First-principles data

1. cubic ThPd4Ge12 [Im-3, cubic]: r²SCAN net moment per formula unit 0.00 μB